First-principles data

Formula & Symmetry & System & Theory & Surface energy [J/m2] \\
\hline
BaCaPb & P4/nmm & (101) surface, 8.9 Å film & GGA-PBEsol & 0.78 \\